Simulation summary

Y2Co7 [R-3m]
functional: DFT (r2SCAN)
net magnetization: 1.14 μB per atom
experiment: Y2Co7 (phase not stated): saturation moment per atom = 0.822 μB

RhPSe [Pca2₁, No. 29]
functional: DFT-PBE
net magnetization: 0.00 μB per atom

K2NbO3(OH) [P1]
functional: DD-r²SCANH with spin-orbit coupling
computed band gap: 4.59 eV

SnCu₂Sb [P-6m2, No. 187]
functional: vdW-DF-cx
formation energy: 0.06 eV atom⁻¹

CdCN₂ [R-3m, No. 166]
functional: DFT-PBEsol
remark: without LO-TO splitting
highest optical phonon frequency at Γ: 2042 1/cm

AsSeS [P3121]
functional: hybrid DFT (HSE06)
computed E_g^dir: 2.67 eV

LaAuSeS [Pbcm, No. 57]
functional: DD-RSH-CAM with spin-orbit coupling
computed band gap: 1.84 eV

ferroelectric NaNO₂, (010) biaxial strain, ε_∥ = +1%, ε_⊥ = 0
functional: GLLB-SC
m_e*: 2.86 m₀

Mn2As2O7 [C2/m], double counting: following, kelvin: 600
functional: PBEsol+DMFT at 600 K, paramagnetic
E_g (DMFT, paramagnetic): 3.2 eV
maximum single-axis long-lived local moment of the paramagnetic phase from DMFT: 4.9 μ_B
largest single-axis instantaneous local moment from dynamical mean-field theory: 4.88 μ_B

Cs₂RbAlAs₂ [Ibam, No. 72]
functional: r²SCAN+rVV10
density ρ: 4.15 g/cm3
energy relative to competing phases: 1 meV per atom
crystal binding energy relative to isolated atoms: 2.72 eV atom⁻¹

Li2MgH4 [I4/mmm]
functional: DFT (r2SCAN)
density ρ: 1.06 g/cm3
energy relative to competing phases: 35 meV per atom
crystal binding energy relative to isolated atoms: 2.38 eV atom⁻¹

CeHfF₇ [P2₁, No. 4]
functional: DFT (r2SCAN)
B_0: 47 GPa

Ag3Cl2F4 [C2/m]
functional: DFT (r2SCAN)
net magnetization: 0.00 μB per atom

La₆Pd₇Bi₆ [C222, No. 21]
functional: DFT (r2SCAN)
density ρ: 9.31 g/cm3
energy relative to competing phases: 38 meV per atom
crystal binding energy relative to isolated atoms: 4.49 eV atom⁻¹
D(E_F): 0.064 per eV per atom

RbIrTe2 [R-3m]
functional: DFT-PBE
net magnetization: 0.00 μB per atom

wurtzite AlN, Ga at the Al position, +2.4% biaxial strain in the (0001) plane, 1/36 doping
functional: HSEsol
computed widest band gap in the vicinity of the Fermi level: 4.915 eV
computed electronic gap between occupied and empty levels: 4.915 eV
experiment: undoped AlN (P63mc): band gap = 6.02 eV